DFT results

According to DFT-r2SCAN, ScSbO4 (P2/c) has a volume of 11.7 Å³ per atom.
At the DFT-r2SCAN level, HfNiCuAl (F-43m, #216) shows a volume of 14.2 Å³ per atom.
At the DFT-r2SCAN level, a randomly mixed alloy of CuAl0.625Ga0.375Se2 (I-42d, #122) shows a volume of 21.7 Å³ per atom.
At the DFT-r2SCAN level, Ti6Fe7 (I4/mmm, #139) shows a volume of 12.8 Å³ per atom.